Simulation summary

formula	space group	case	theory	result
diamond-cubic Ge	Fd-3m	vacancy of Ge next to interstitial H	HSE	E<sub>b</sub> (Vac<sub>Ge</sub>′ + H<sub>i</sub><sup>•</sup> ⇌ (Vac<sub>Ge</sub>–H<sub>i</sub>)<sup>×</sup>, > 0 is attractive) 1.76 eV; E<sub>b</sub> (Vac<sub>Ge</sub>′′ + H<sub>i</sub><sup>•</sup> ⇌ (Vac<sub>Ge</sub>–H<sub>i</sub>)′, > 0 is attractive) 1.93 eV; E<sub>b</sub> (Vac<sub>Ge</sub>′ + H<sub>i</sub>′ ⇌ (Vac<sub>Ge</sub>–H<sub>i</sub>)′′, > 0 is attractive) 2.10 eV; E<sub>b</sub> (Vac<sub>Ge</sub>′′ + H<sub>i</sub>′ ⇌ (Vac<sub>Ge</sub>–H<sub>i</sub>)′′′, > 0 is attractive) 1.84 eV
α-quartz GeO2	P3121	vacancy of O next to a vacancy of O	PBE0	E<sub>b</sub> (Vac<sub>O</sub><sup>×</sup> + Vac<sub>O</sub><sup>×</sup> ⇌ (Vac<sub>O</sub>–Vac<sub>O</sub>)<sup>×</sup>, > 0 is attractive) 0.10 eV